DFT (r2SCAN) gives Rb2SnF6 in P-3m1, #164 a calculated density of 4.43 g/cm³, an E_hull (compound itself excluded from the hull) of -71 meV/atom and a cohesive energy E_c of 4.11 eV/atom. r2SCAN+rVV10 predicts that Li2BaSrSb2 in P63/mmc has a calculated density of 4.51 g/cm³, an E_hull (compound itself excluded from the hull) of 26 meV/atom and a cohesive energy E_c of 3.29 eV/atom. DFT (r2SCAN) gives BaBi2O6 in P-31m, #162 a calculated density of 6.87 g/cm³, an E_hull (compound itself excluded from the hull) of -20 meV/atom and a cohesive energy E_c of 4.12 eV/atom. r2SCAN+rVV10 predicts that Cs2SrMgBi2 in Pccm, #49 has a calculated density of 5.09 g/cm³, an E_hull (compound itself excluded from the hull) of 20 meV/atom and a cohesive energy E_c of 2.49 eV/atom. r2SCAN+U gives RbLiMnI4 in I-4, #82 a calculated density of 3.47 g/cm³ and an E_hull (compound itself excluded from the hull) of 39 meV/atom. DFT (r2SCAN) predicts that Mg3Ta6O11 in P-3m1, #164 has a calculated density of 9.38 g/cm³, an E_hull (compound itself excluded from the hull) of 2 meV/atom and a cohesive energy E_c of 6.89 eV/atom. DFT (r2SCAN) gives Cs3Pd3S4 in Cmmm, #65 a calculated density of 4.47 g/cm³, an E_hull (compound itself excluded from the hull) of 117 meV/atom, a cohesive energy E_c of 3.43 eV/atom and a DOS(E_F) of 0.53 per eV per atom. r2SCAN+rVV10 predicts that Pb2Bi2Te5 in P-3m1, #164 has a calculated density of 7.70 g/cm³, an E_hull (compound itself excluded from the hull) of 68 meV/atom, a cohesive energy E_c of 2.95 eV/atom and a DOS(E_F) of 0.07 per eV per atom. As measured, Pb2Bi2Te5 (Pb2Bi2Se5 type, P-3m1) has a density of 8.1 g/cm³ (film, from lattice parameters, electron diffraction). DFT (r2SCAN) predicts that KPt2B in I4/mmm, #139 has a calculated density of 8.28 g/cm³, a cohesive energy E_c of 4.90 eV/atom and a DOS(E_F) of 0.28 per eV per atom. DFT (r2SCAN) gives LaOSe in Cmce, #64 a calculated density of 6.16 g/cm³, an E_hull (compound itself excluded from the hull) of 29 meV/atom and a cohesive energy E_c of 5.94 eV/atom. DFT (r2SCAN) gives RbReO4 in I-42m, #121 a calculated density of 4.29 g/cm³ and an E_hull (compound itself excluded from the hull) of 43 meV/atom. In experiments on RbReO4 (H0_4, I41/a), the density is 4.99 g/cm³. optB86b-vdW gives ZrSnSe4 in Imm2 a calculated density of 5.57 g/cm³ and an E_hull (compound itself excluded from the hull) of 38 meV/atom. optB86b-vdW gives Na2HoScO4 in R-3m, #166 a calculated density of 5.24 g/cm³ and an E_hull (compound itself excluded from the hull) of 31 meV/atom. r2SCAN+U+rVV10 gives rokühnite (FeCl2·2H2O) a calculated density of 2.48 g/cm³ and an E_hull (compound itself excluded from the hull) of -12 meV/atom. Experiment gives FeCl2·2H2O (C2/m) a density of 2.358 g/cm³. DFT (r2SCAN) gives Ti2SnB in R3m, #160 a calculated density of 6.14 g/cm³, a cohesive energy E_c of 5.23 eV/atom and a DOS(E_F) of 0.456 per eV per atom. DFT (r2SCAN) gives Li5NCl2 in R-3m, #166 a calculated density of 1.82 g/cm³ and an E_hull (compound itself excluded from the hull) of 0 meV/atom.